Calculated properties

Calculations on Sr2Pt2InSi in P4mm with HSEsol+SOC yield a unit cell volume of 148.0 Å³, a number of formula units Z of 1 and a volume per atom of 24.67 Å³.
With PET-OMat-S (machine-learned potential), we obtain for HfRuTi2O8 in P422 a unit cell volume of 120.9 Å³ and a number of formula units Z of 1.
Calculations on AgGaTe2 in Ama2 with PBE+D3(BJ) yield a unit cell volume of 989.2 Å³, a number of formula units Z of 8 and a volume per atom of 30.91 Å³.
With DFT (LDA), we obtain for TaZr2Se6 in P-3m1 a unit cell volume of 203.1 Å³, a number of atoms in the cell of 9 and a volume per atom of 22.57 Å³.
With PET-OMAD-S+D3(BJ) (machine-learned potential), we obtain for AuAlBr4 in Cmmm a unit cell volume (12 atoms) of 306.0 Å³.
With r2SCAN+U+rVV10, we obtain for CsSn2VBr8 in P-1 a unit cell volume (Z = 1) of 399.4 Å³.
With AM05, we obtain for LaTaO4 in C2/m a unit cell volume of 397.7 Å³ and a number of atoms in the cell of 24.
Calculations on Bi2O2S in Pnnm with N12 yield a unit cell volume (Z = 2) of 174.1 Å³ and a volume per atom of 17.41 Å³.
With r2SCAN+rVV10, we obtain for CsScBr3 in P63/mmc a unit cell volume of 321.7 Å³ and a number of formula units Z of 2.
Calculations on Ba2ZrTiO6 in P4/mmm with DFT (r2SCAN) yield a unit cell volume of 138.5 Å³, a number of formula units Z of 1 and a volume per atom of 13.85 Å³.
Calculations on LiCaFeF6 in P-31c with r2SCAN+U yield a unit cell volume of 222.1 Å³ and a number of formula units Z of 2.
Calculations on CrOCl in Pmmn with rVV10 yield a unit cell volume of 96.21 Å³, a number of atoms in the cell of 6 and a volume per atom of 16.04 Å³.
With r2SCAN+rVV10, we obtain for tetragonal BaMoO4 a unit cell volume (24 atoms) of 394.9 Å³.
With r2SCAN+rVV10, we obtain for AgGaSi2P4 in I-4 a unit cell volume (16 atoms) of 310.1 Å³.
With DFT (r2SCAN), we obtain for BaGa2Se4 in Cccm a unit cell volume (28 atoms) of 823.4 Å³.
With DFT (r2SCAN), we obtain for Ir3Cu in Pm-3m a unit cell volume of 54.92 Å³, a number of formula units Z of 1 and a volume per atom of 13.73 Å³.
With HSEsol, we obtain for Ge3Te4 in C2/m a unit cell volume (Z = 2) of 420.6 Å³ and a volume per atom of 30.04 Å³.
Calculations on Ti in P6/mmm with DFT (PBEsol) yield a unit cell volume of 49.42 Å³ and a number of atoms in the cell of 3.
Calculations on Ti8CuBi2 in C2/m with DFT (r2SCAN) yield a unit cell volume of 395.3 Å³ and a number of formula units Z of 2.
With DFT (PBEsol), we obtain for Pb2MgWO6 in P21/c a unit cell volume (Z = 2) of 251.9 Å³ and a volume per atom of 12.60 Å³.
Calculations on PtCu2Al in Fm-3m with WC yield a unit cell volume (Z = 4) of 209.8 Å³.
Calculations on LuAuAl in P-6m2 with DFT (r2SCAN) yield a unit cell volume of 120.0 Å³ and a number of formula units Z of 2.
With DFT (LDA), we obtain for PdPtS2 in C2/m a unit cell volume (Z = 4) of 263.9 Å³.
With hybrid DFT (HSE06), we obtain for Li6Zn4Si3O13 in P63 a unit cell volume (52 atoms) of 540.8 Å³.
With DFT (r2SCAN), we obtain for HgZnS2 in P3m1 a unit cell volume of 90.47 Å³ and a number of formula units Z of 1.
Calculations on Mg2SnSiAs4 in I-4 with r2SCAN+rVV10 yield a unit cell volume (16 atoms) of 403.7 Å³.
Calculations on PbSnS2 in Pmc21 with r2SCAN+rVV10 yield a unit cell volume of 201.7 Å³ and a number of formula units Z of 2.
Calculations on BaNi2Si in R3m with hybrid DFT (HSE06) yield a unit cell volume (hexagonal axes) of 242.5 Å³ and a number of formula units Z of 3.
With DFT (r2SCAN), we obtain for Ce3Y2PuS6 in C2/m a unit cell volume of 550.3 Å³ and a number of formula units Z of 2.
Calculations on rock-salt LuS with PET-OMat-S (machine-learned potential) yield a unit cell volume (Z = 4) of 155.5 Å³.
Calculations on Hg2TeS in P1 with DFT (PBEsol) yield a unit cell volume of 321.4 Å³ and a number of formula units Z of 3.
With DFT (PBEsol), we obtain for NaMgSb in P4/nmm a unit cell volume (Z = 2) of 162.0 Å³.